Formula, Symmetry, Method, Result
Ga₂Ag₂TeSe₃, C2, r2SCAN+rVV10, mean Bader basin volume (Ag) 23.5 Å³; mean Bader basin volume (Ga) 15.4 Å³; mean Bader basin volume (Te) 37.3 Å³; mean Bader basin volume (Se) 30.5 Å³
Sc2Co12As7, P-6, DFT (r2SCAN), mean Bader basin volume (Sc) 10.8 Å³; mean Bader basin volume (Co) 11.3 Å³; mean Bader basin volume (As) 16.0 Å³
Ho-211 (CuHo₂BaO₅), -, r2SCAN+U, mean Bader basin volume (Ba) 22.4 Å³; mean Bader basin volume (Ho) 12.5 Å³; mean Bader basin volume (Cu) 9.7 Å³; mean Bader basin volume (O) 12.8 Å³
RbRhIrSb2, I-4m2, r2SCAN+rVV10, mean Bader basin volume (Rb) 26.9 Å³; mean Bader basin volume (Rh) 19.8 Å³; mean Bader basin volume (Ir) 23.4 Å³; mean Bader basin volume (Sb) 29.5 Å³